Simulation summary

r2SCAN+rVV10 gives HfAlSiOx glass (Hf:Al:Si = 53:27:20) (remark: a learned potential made the glass; this method failed its lab check; its conductivities tend to be low) an Allen-Feldman thermal conductivity at 300 K of 0.742 W/m·K and a Dth at 300 K of 0.317 mm²/s.
r2SCAN+rVV10 predicts that amorphous Zr67Al33 oxynitride with 49% N (remark: a learned potential made the glass; this method failed its lab check; its conductivities tend to be low) has an Allen-Feldman thermal conductivity at 300 K of 0.983 W/m·K and a Dth at 300 K of 0.416 mm²/s.
r2SCAN+rVV10 gives SnZnGeOx glass (Sn:Zn:Ge = 64:25:11) (remark: a learned potential made the glass; this method failed its lab check; its conductivities tend to be low) an Allen-Feldman thermal conductivity at 300 K of 0.790 W/m·K and a Dth at 300 K of 0.314 mm²/s.
r2SCAN+rVV10 predicts that zirconium silicon oxide glass (Zr₀.₆₇Si₀.₃₃O₂) (remark: a learned potential made the glass; this method failed its lab check; its conductivities tend to be low) has an Allen-Feldman thermal conductivity at 300 K of 0.854 W/m·K and a Dth at 300 K of 0.380 mm²/s.